DFT results

r²SCAN predicts that CuPdSe2 (P-1) has an electrons per atom (filled shells, Cu 3d) of 9.6, a band centre from the Fermi level (filled shells, Cu 3d) of -2.64 eV, an electrons per atom (filled shells, Pd 4d) of 9.0, a band centre from the Fermi level (filled shells, Pd 4d) of -2.74 eV, an electrons per atom (filled shells, Se 4p) of 4.5 and a band centre from the Fermi level (filled shells, Se 4p) of -3.27 eV.
r²SCAN predicts that irarsite (IrAsS) (P2_13) (remark: signs depend on the cell's orientation) has an electrons' part of the Pockels coefficient (r41) of 0.06 pm/V.
r²SCAN gives Y3Au4Ga7 (C2/m) a plasma frequency of 3.81 eV, a rms Fermi velocity of 6.15 ×10⁵ m/s, a resistivity times mean free path of 22.0 ×10⁻¹⁶ Ω m², a lowest plasma frequency of 2.89 eV, a highest plasma frequency of 4.58 eV and a resistivity times mean free path along best axis of 15.3 ×10⁻¹⁶ Ω m².
r²SCAN predicts that AgIn6Sn (P-1) has a formation energy of 0.04 eV per atom.
r²SCAN+rVV10 predicts that HgIn2Se3S (P1) has a mean Bader charge (Hg) of 0.44 e, a mean Bader charge (In) of 1.17 e, a mean Bader charge (Se) of -0.65 e and a mean Bader charge (S) of -0.82 e.
WC predicts that TiMoSiC3 (P3m1) has a density of states within about 0.4 eV of the Fermi level of 0.254 states/eV per atom.
r²SCAN gives NbW6Mo5 (Immm) a states at the Fermi level per eV per atom of its element (Nb 4d) of 0.32, a states at the Fermi level per eV per atom of its element (W 5d) of 0.30 and a states at the Fermi level per eV per atom of its element (Mo 4d) of 0.41.
r²SCAN+rVV10 predicts that UOIBr (Pc) has an electron effective mass of 5.30 electron masses.
r²SCAN predicts that Ba3Al2Sn2 (Immm) has a resistivity times mean free path along worst axis of 412 ×10⁻¹⁶ Ω m².
r²SCAN with spin–orbit coupling gives Fe6Pd12Pt (R-3) a magnetic anisotropy constant of 1.26 MJ/m³, a magnetic hardness parameter of 1.23, a bound on the energy product of 207 kJ/m³ and a spin magnetisation of 1.02 T.
r²SCAN gives the Sn 3d core level of Cu6Sn5 (C2/c) (reference: white tin, in space group 141) a binding energy from the Fermi level of 485.06 eV, a binding energy shift of 0.16 eV, an initial state part of the shift of 0.08 eV and a screening part of the shift of 0.08 eV.
r²SCAN gives PbCd(SeO3)2 (R-3) a hole mass (in the ab plane) of 4.7 m_e and a hole mass (along c) of 5.2 m_e.
r²SCAN with spin–orbit coupling predicts that C13H8N2OTe (C2) has a valence spin splitting of 0.00 meV and a conduction spin splitting of 0.00 meV.
r²SCAN with spin–orbit coupling predicts that V4Mn3Co (Pmmm) has an orbital moments (spins along a, Co) of 0.027 μB.
r²SCAN predicts that Hf3Mo2Au (P4/mmm) has an interband ε2 (0.5 eV) of 84, an interband ε2 (0.75 eV) of 61, an interband ε2 (1 eV) of 49, an interband ε2 (1.25 eV) of 33, an interband ε2 (1.5 eV) of 23 and an interband ε2 (2 eV) of 14.
a hydrogen-like model (on r²SCAN+rVV10's band mass) gives the point defect Cu_i in AgCu3In4Te8 (P1) (remark: a hydrogen-like estimate) a defect's donor level, below the conduction-band bottom of 0.01 eV and a defect's deepest level, from the nearer band edge of 0.01 eV.